[DFT-PBEsol] Y5P (R-3m, rhombohedral): conventional cell volume (hexagonal axes) = 526.9 Å³, number of formula units Z = 3, volume per atom = 29.27 Å³
[DFT-r2SCAN] NbWSiC3 (Cm, monoclinic): unit cell volume = 149.0 Å³, number of formula units Z = 2, volume per atom = 12.42 Å³
[vdW-DF2] Hf2TiAlC4 (Pmmm): unit-cell volume = 96.78 Å³, number of atoms in the cell = 8, volume per atom = 12.10 Å³
[rev-vdW-DF2] NbNI (P-6m2, hexagonal): volume of the unit cell = 118.3 Å³, number of formula units Z = 2, volume per atom = 19.72 Å³
[PBE+U] Ni6SnO8 (Cc, monoclinic): conventional cell volume = 1106 Å³, number of formula units Z = 4
[LDA+U] MgNb2O2F8 (C2/m): cell volume (26 atoms) = 377.2 Å³
[r2SCAN+rVV10] C33H33Fe3MoO3P3 (R3, rhombohedral): volume of the conventional unit cell (hexagonal axes) = 2228 Å³, number of formula units Z = 3
[DFT-PBEsol] TaVIr10 (C2/m) (remark: doubtful: it relaxed to a cell whose proportions differ from the given one's by over 8%): cell volume (Z = 2) = 339.6 Å³, volume per atom = 14.15 Å³